Calculations on triclinic C24H32Lu2O22 in No. 2 with r²SCAN+rVV10 yield a unit cell volume of 741.6 Å³, a number of formula units Z of 1 and a volume per atom of 9.270 Å³.